{"formula": "B1 ytterbium monoarsenide", "xc": "DFT (PBE)", "magnetic moment [μB per formula unit]": 0.00}
{"formula": "cubic spinel cadmium dichromium tetraoxide", "xc": "BEEF-vdW", "remark": "in its own antiferromagnetic order", "magnetic moment per formula unit [μB]": 0.00}
{"formula": "K3SrAm2O6", "sg": "C2/m", "xc": "DFT (r2SCAN)", "net moment [μB/formula unit]": 11.00}
{"formula": "FeGe10", "sg": "P-3m1", "xc": "DFT (r2SCAN)", "net magnetic moment [μB/formula unit]": 0.00}
{"formula": "CoAs2O6", "sg": "P-31m", "xc": "r²SCAN+U", "total magnetic moment [μB per formula unit]": 0.00}
{"formula": "NaLuF4 (sodium lutetium tetrafluoride)", "sg": "I4_1/amd", "xc": "DFT (r2SCAN)", "magnetic moment [μB per formula unit]": 0.00}
{"formula": "YFeF6", "sg": "C2/m", "xc": "DFT (PBEsol)", "remark": "other calculations of this phase find no net moment", "net magnetic moment [μB per formula unit]": 5.00}
{"formula": "RbAs4O6I", "sg": "P6/mmm", "xc": "r²SCAN+rVV10", "magnetic moment [μB per formula unit]": 0.00}
{"formula": "CrTeSe4", "sg": "C2/m", "xc": "r²SCAN+rVV10", "net magnetic moment [μB per formula unit]": 0.00}
{"formula": "ScHfFe6", "sg": "P-6m2", "xc": "DFT (r2SCAN)", "total spin moment [μB per formula unit]": 12.2}
{"formula": "SbSF", "sg": "Pnma", "xc": "DFT (r2SCAN)", "magnetic moment per formula unit [μB]": 0.00}
{"formula": "CsCaMnF6", "sg": "Imma", "xc": "PBE+U", "magnetic moment [μB per formula unit]": 0.00}
{"formula": "AlZrO2N", "sg": "P6_3/mmc", "xc": "hybrid DFT (HSE06)", "total spin moment [μB per formula unit]": 0.00}
{"formula": "D019 WCo3", "sg": "P63/mmc", "xc": "DFT (r2SCAN)", "remark": "other calculations of this phase find no net moment", "total spin moment [μB per formula unit]": 1.72}
{"formula": "cubic CsFeO2", "xc": "r²SCAN+U", "total spin moment per formula unit [μB]": 0.00}
{"formula": "La2ZnGaI", "sg": "P-6m2", "xc": "DFT (r2SCAN)", "total spin moment [μB/formula unit]": 0.00}